Q: What does RPA@r2SCAN give for AlP (space group P42/mnm)?
A: The ΔE relative to the ZB phase is 82.50 meV atom⁻¹.